Calculated properties

r2SCAN predicts that BiGaO3 (Pmc21) has an elastic stiffness C11 of 226 GPa, an elastic stiffness C12 of 107 GPa, an elastic stiffness C13 of 86.3 GPa, an elastic stiffness C22 of 204 GPa, an elastic stiffness C23 of 40.0 GPa and an elastic stiffness C33 of 125 GPa.
r2SCAN+rVV10 predicts that SrAs2 (P21/m, No. 11) has an elastic stiffness C11 of 82.9 GPa, an elastic stiffness C12 of 37.0 GPa, an elastic stiffness C13 of 31.7 GPa, an elastic stiffness C22 of 96.9 GPa, an elastic stiffness C23 of 32.6 GPa and an elastic stiffness C33 of 64.5 GPa.